{"compound": "Al2BaSiS6", "space_group": "P1", "method": "DFT-HSE06", "theoretical minimum direct band gap [eV]": 3.87}